DFT results

According to r2SCAN meta-GGA, Ag2AuGaF6 [C2/m] has a shear modulus μ of 17.6 GPa, a Young's modulus of 47.8 GPa, a Poisson's ratio (μ) of 0.36, a theoretical density of 7.08 g/cm³, a hydrostatic bulk modulus of 50.7 GPa and an AU of 3.0. At the HSE06 hybrid DFT level, Rb2AmO4 [I4/mmm] shows a calculated lowest direct bandgap of 1.97 eV. At the r2SCAN+rVV10 level, Ti2SbS6 [C2/m] shows a Re(ε) at 633 nm of 5.3 and an imaginary part of the dielectric constant at a wavelength of 633 nm of 7.4. According to r2SCAN meta-GGA, La3MgNi3 [Cmcm] has a Re(ε) at 633 nm of -0.26 and an imaginary part of the dielectric constant at a wavelength of 633 nm of 22. At the MACE-MPA-0 (machine-learned potential) level, ZnCd4SSe4 [Imm2] (+3% shear strain between [100] and [010]) shows an E_strain of 0.660 meV/atom and a shear stress σs of 0.251 GPa. At the r2SCAN meta-GGA level, La2MgZn3 [P-3m1] shows a main component Vzz of the EFG tensor at Mg of 0.33 ×10²¹ V/m², a (Vxx − Vyy)/Vzz at the Mg site of 0.00, a magnitude of e²qQ/h at the Mg site of 1.60 MHz and a highest Mg NQR frequency of 0.481 MHz. According to r2SCAN+rVV10 shifted to the HSE06 gap, C3H3NO2S2 [P21/c] has a calculated absorption onset relative to the band gap of 0.12 eV, a photon energy hν at the 10 per micron onset of direct absorption of 3.22 eV, an α_dir(589 nm) of 0.00 per μm and a limiting efficiency of a 0.5-micrometre-thick solar cell based on the direct absorption spectrum of 2.8 %. At the r2SCAN meta-GGA level, Na2TmReN4 [Pmn21] (remark: 4f levels left out) shows a convex hull distance ΔE_hull of 28 meV/atom, a theoretical density of 6.03 g/cm³ and a heat of formation with spin-orbit effects included of -0.815 eV per atom. At the r2SCAN meta-GGA level, Li3Ta8Ir8Al3Sn5 [R3m] shows a shear modulus μ of 92 GPa and a Young's modulus of 239 GPa. At the r2SCAN+U level, La2VO5 [Pnma] shows a V/N of 15 Å³/atom. According to r2SCAN meta-GGA, SrMg7Al5 [Imm2] has an elastic constant C44 of 28.0 GPa, an elastic constant C55 of 31.3 GPa and an elastic constant C66 of 28.3 GPa. At the r2SCAN meta-GGA level, Ca2Pt3CuSn4 [P-4m2] shows an unscreened Drude plasma energy of 4.86 eV, a lowest unscreened intraband plasma energy over electric-field directions of 3.39 eV, a lowest plasmon energy of 12.65 eV, a localised surface plasmon Q factor (−ε1/ε2) for 633 nm light of 0.64, a solar absorptivity of the opaque material of 36 % and a T_vis of a 10 nm film of 38 %. According to r2SCAN meta-GGA, Ba2ReH7 [Cm] (+1.6% biaxial strain in the (001) plane, other dimensions held) has an E_strain of 2.186 meV/atom and an average of the two in-plane principal stresses (tension taken as positive) of 1.475 GPa. According to r2SCAN + SOC, p-type transport in K3Rh(C2O4)2Cl2·4H2O [C2/m] (remark: The holes are so heavy that they may hop rather than move in bands, which the calculation assumes) has a Seebeck coefficient at 300 K and a carrier concentration of 1e+18 cm⁻³ of 718 μV/K, a Seebeck coefficient at 300 K and a carrier concentration of 1e+19 cm⁻³ of 519 μV/K, a Seebeck coefficient at 300 K and a carrier concentration of 1e+20 cm⁻³ of 320 μV/K and a Seebeck coefficient at 300 K and a carrier concentration of 1e+21 cm⁻³ of 112 μV/K. At the LAK level, NbTaTi2O8 [C222] (remark: doubtful: it includes the strain energy of another functional's geometry) shows a formation energy of -3.1 eV per atom. According to r2SCAN meta-GGA, Li2Cu2TeO6 [C2/m] (at 300 K) has a median group velocity vg of the heat carriers in the direction of maximum thermal conductivity of 3.2 km/s and a median lifetime of heat-carrying phonons along the direction of highest thermal conductivity of 8.8 ps.